Simulation summary

| Formula | Symmetry | Case | Functional | Calculated E$_g$ (direct) [eV] |
|---|---|---|---|---|
| Cu2InScO4 | P2/m | on the lattice of Cu2InAlO4 | DD-r²SCANH | 3.531 |